First-principles data

Ag1 Cs1 F6 in R3̄ was studied in PET-MAD-S 1.6 (machine-learned potential), where its unit-cell volume (hexagonal axes) equals 412.0 Å³ and its number of formula units Z equals 3.